DFT results

Within r²SCAN with HSE06 band edges, a native Zr interstitial (Zr_i) in Hf7ZrO16 (P-1, #2) (optimal growth conditions for forming the defect) (remark: further charges may be stable) is found to have a defect formation enthalpy with the Fermi energy at midgap of 1.32 eV.